Q: What does PBEsol give for SrMgPH in P6̄m2, #187?
A: The volume of the conventional unit cell (4 atoms) is 71.88 Å³.

Q: What does r2SCAN+rVV10 give for Rb₃AuCl₂ in P6₃/mcm, #193?
A: The volume of the conventional unit cell (Z = 2) is 438.6 Å³.